First-principles data

Formula & Space group & System & Functional & Result \\
\hline
L21 HfPd$_2$Sn & - & (001) biaxial strain, ε = -1.6% & DFT (r2SCAN) & lowest q = 0 optical phonon frequency ν$_{opt}$ (minus sign if imaginary) 90.46 cm-1 \\
Na$_3$AgO$_2$ (sodium silver oxide) & Ibam, #72 & Ag-on-Na antisite defect, 4a site (0, 0, 0.25), most favorable growth conditions for the defect & r2SCAN with HSE06 band edges & defect formation energy ΔH$_D$,q (q = 0, E$_F$ = E$_V$) 0.67 eV; defect formation energy ΔH$_D$,q (q = -1, E$_F$ = E$_V$) 3.36 eV \\
AgPbCl3 & Cm & - & r2SCAN+rVV10 & hull distance 75 meV atom⁻¹; cohesive energy (E$_{coh}$) 3.11 eV per atom; crystal density 5.07 g/cm3; ΔH$_f$ (incl. SOC) -1.009 eV per atom \\
Fe$_5$Co$_6$Al intermetallic & Immm, #71 & - & DFT (r2SCAN) & maximum local moment m$_{max}$ 3.10 μ_B; magnetisation μ$_{0M}$ 2.11 T; absolute value of the spin polarization at E$_F$ 48 %; energy by which FM order is favored over the best competing order 194 meV per magnetic atom \\